Calculated properties

crystal; symmetry; functional; unit cell volume [Å³]; number of atoms in the cell
hexagonal NaCdP; P63/mmc; r²SCAN; 134.6; 6